PBEsol+SOC gives NiLaO2 (R-3m) a net magnetic moment μ of 0.2 Bohr magnetons per atom.
HSE06 predicts that Bi3CdGe3As5O24 (P3) has a net magnetic moment μ of 0.0 Bohr magnetons per atom.